Mg2HgS3 (Fdd2) | r2SCAN shifted to the HSE06 gap | static index of refraction (electronic only) 2.20 | high-frequency dielectric constant 4.85 | 589 nm refractive index 2.33 | optical anisotropy Δn in the long-wavelength limit 0.015 | birefringence at 589 nm 0.023 | threshold energy for direct absorption of 1 per micrometer 2.80 eV
AgAlSnSe4 (I-4) | r2SCAN+rVV10 shifted to the HSE06 gap | static index of refraction (electronic only) 2.64 | high-frequency dielectric constant 6.96 | 589 nm refractive index 3.06 | optical anisotropy Δn in the long-wavelength limit 0.017 | birefringence at 589 nm 0.142 | threshold energy for direct absorption of 1 per micrometer 2.12 eV
C22H14Cl2F4N6O2Zn (C2) | r2SCAN+rVV10 shifted to the HSE06 gap | static index of refraction (electronic only) 1.81 | high-frequency dielectric constant 3.27 | 589 nm refractive index 1.88 | optical anisotropy Δn in the long-wavelength limit 0.234 | birefringence at 589 nm 0.258 | Abbe number Vd 14
KBi(IO3)3(OH) (P-1) | r2SCAN shifted to the HSE06 gap + spin-orbit coupling | static index of refraction (electronic only) 2.03 | high-frequency dielectric constant 4.13 | 589 nm refractive index 2.10 | optical anisotropy Δn in the long-wavelength limit 0.156 | birefringence at 589 nm 0.175 | Abbe number Vd 20
Al2Se3 (Pnma) | r2SCAN shifted to the HSE06 gap | static index of refraction (electronic only) 2.43 | high-frequency dielectric constant 5.88 | 589 nm refractive index 2.55 | optical anisotropy Δn in the long-wavelength limit 0.017 | birefringence at 589 nm 0.017 | Abbe number Vd 15
ZrF4 (C2/c) | r2SCAN shifted to the HSE06 gap | static index of refraction (electronic only) 1.60 | high-frequency dielectric constant 2.55 | 589 nm refractive index 1.61 | optical anisotropy Δn in the long-wavelength limit 0.048 | birefringence at 589 nm 0.050 | Abbe number Vd 73; vs experimental value: refractive index 1.59 (monoclinic, at 589 nm)
AlNb4Te8 (R3m) | r2SCAN+rVV10 shifted to the HSE06 gap | static index of refraction (electronic only) 4.00 | high-frequency dielectric constant 16.0 | 589 nm refractive index 3.19 | optical anisotropy Δn in the long-wavelength limit 0.096 | birefringence at 589 nm 0.179 | threshold energy for direct absorption of 1 per micrometer 0.93 eV
K2Fe2NpO6 (Cm) | r2SCAN+U shifted to the HSE06 gap | static index of refraction (electronic only) 2.06 | high-frequency dielectric constant 4.25 | 589 nm refractive index 2.41 | optical anisotropy Δn in the long-wavelength limit 0.275 | birefringence at 589 nm 0.743 | threshold energy for direct absorption of 1 per micrometer 2.08 eV